Computed values

## NbHfO₄ (space group C2/m, monoclinic), fixed HfVO₄ cell
PBEsol+DMFT results
Sommerfeld coefficient γ: 1.740 mJ/(mol K²)

## amorphous S₆₃Sb₃₇
r2SCAN+rVV10 results
remark: a learned potential made the glass
S_vib at room temperature: 4.35 k_B per atom
zero-point energy: 33.0 meV atom⁻¹

## Cu7Ga (space group Fm-3m)
r2SCAN results
E above hull: 3 meV atom⁻¹
cohesive energy: 3.82 eV per atom
electronic DOS g(E_F): 0.25 per eV per atom
bare electronic specific heat coefficient γ: 4.72 mJ/(mol K²)
ρ_calc: 9.06 g cm⁻³

## SmCo2Ge2 (space group I4/mmm)
r2SCAN results
E above hull: 0.0 meV atom⁻¹
electronic DOS g(E_F): 0.52 per eV per atom
bare electronic specific heat coefficient γ: 6.15 mJ/(mol K²)
ρ_calc: 8.44 g cm⁻³
μ_net without 4f moments: 0.00 μB per formula unit

## Ti2Ni2Cu2InAl (space group P-4m2)
r2SCAN results
E above hull: 6 meV atom⁻¹
cohesive energy: 4.45 eV per atom
electronic DOS g(E_F): 0.48 per eV per atom
bare electronic specific heat coefficient γ: 9.04 mJ/(mol K²)
ρ_calc: 7.34 g cm⁻³

## InPtMg₆ (space group R-3m, rhombohedral)
r2SCAN results
E above hull: 73 meV atom⁻¹
cohesive energy: 2.59 eV per atom
electronic DOS g(E_F): 0.29 per eV per atom
bare electronic specific heat coefficient γ: 5.44 mJ/(mol K²)
ρ_calc: 4.87 g cm⁻³
formation enthalpy with spin-orbit coupling: -0.285 eV per atom

## Ga₂RhNb (space group P4/mmm, tetragonal)
r2SCAN results
E above hull: 72 meV atom⁻¹
cohesive energy: 4.90 eV per atom
electronic DOS g(E_F): 0.39 per eV per atom
bare electronic specific heat coefficient γ: 3.68 mJ/(mol K²)
ρ_calc: 9.32 g cm⁻³

## In₄Pd₂YBa (space group Amm2, orthorhombic)
r2SCAN results
E above hull: 76 meV atom⁻¹
cohesive energy: 3.65 eV per atom
electronic DOS g(E_F): 0.43 per eV per atom
bare electronic specific heat coefficient γ: 8.08 mJ/(mol K²)
ρ_calc: 7.72 g cm⁻³

## amorphous B₅Co₅Fe₈₅P₅
r2SCAN results
remark: a learned potential made the glass; some cells are partly ordered
S_vib at room temperature: 3.44 k_B per atom
zero-point energy: 39.8 meV atom⁻¹

## Al₃Rh₄Ti (space group P4/mmm, tetragonal)
PBEsol+DMFT results
Sommerfeld coefficient γ: 11.272 mJ/(mol K²)

## La3Pd2PtIn3 (space group P-62m)
r2SCAN results
E above hull: 24 meV atom⁻¹
cohesive energy: 4.60 eV per atom
electronic DOS g(E_F): 0.90 per eV per atom
bare electronic specific heat coefficient γ: 18.99 mJ/(mol K²)
ρ_calc: 8.93 g cm⁻³
formation enthalpy with spin-orbit coupling: -0.940 eV per atom

## Pt₂FeO₆ (space group P-31m, trigonal)
r2SCAN results
vibrational entropy S_vib at T = 50 K: 9.9 J/(mol K)
vibrational entropy S_vib at T = 100 K: 37.8 J/(mol K)
vibrational entropy S_vib at T = 200 K: 103.5 J/(mol K)
vibrational entropy S_vib at T = 298 K: 162.9 J/(mol K)
vibrational entropy S_vib at T = 600 K: 296.1 J/(mol K)
vibrational entropy S_vib at T = 1000 K: 405.0 J/(mol K)